| compound | symmetry | system | method | remark | result |
|---|---|---|---|---|---|
| tetragonal Ta₉VO₂₅ (tantalum vanadium oxide) | I4̄ | Ge-for-vanadium substitution | r2SCAN, against HSE06's band edges | - | position of the defect's donor level below E_CBM 3.19 eV; acceptor ionization energy 0.90 eV; depth of the defect's deepest level from the nearer band edge 0.90 eV |
| β-Si₃N₄ | - | interstitial H atom | r2SCAN, against HSE06's band edges | - | position of the defect's donor level below E_CBM 2.41 eV; depth of the defect's deepest level from the nearer band edge 2.41 eV; acceptor ionization energy 3.36 eV; ΔE_form(H_i, q = +1) at the VBM -0.67 eV |
| orthorhombic AgHg₂BS₄ | Pmn2₁ | Co-for-B substitution | r2SCAN, against HSE06's band edges | - | position of the defect's donor level below E_CBM 1.14 eV; acceptor ionization energy 0.86 eV; depth of the defect's deepest level from the nearer band edge 0.78 eV |
| CaGa2O4 | P21/c | Pt on Ga's site | r2SCAN, against HSE06's band edges | - | position of the defect's donor level below E_CBM 2.27 eV; acceptor ionization energy 3.33 eV; depth of the defect's deepest level from the nearer band edge 2.27 eV |
| rhombohedral CdIn₄Sb₄Se | R3m | interstitial N atom | r2SCAN+rVV10, against HSE06's band edges | - | position of the defect's donor level below E_CBM 0.23 eV; acceptor ionization energy 0.30 eV; depth of the defect's deepest level from the nearer band edge 0.08 eV |
| wurtzite-derived orthorhombic ZnSnN₂ | Pna2₁ | vanadium-for-Sn substitution | a hydrogen-like model (on r2SCAN's band mass) | a hydrogen-like estimate | position of the defect's donor level below E_CBM 0.01 eV; depth of the defect's deepest level from the nearer band edge 0.01 eV |
| monoclinic Zn₃TeSe₂ | Cc | P-for-Se substitution | r2SCAN+rVV10, against HSE06's band edges | - | position of the defect's donor level below E_CBM 2.20 eV; acceptor ionization energy 0.07 eV; depth of the defect's deepest level from the nearer band edge 0.07 eV |
| Cu2SiTe2Se | Cmc21 | Ni on Cu's site | r2SCAN, against HSE06's band edges | - | position of the defect's donor level below E_CBM 0.79 eV; depth of the defect's deepest level from the nearer band edge 0.23 eV; acceptor ionization energy 0.85 eV; classical carrier capture barrier ΔE_b 1.35 eV; photon energy at the acceptor emission maximum 0.70 eV |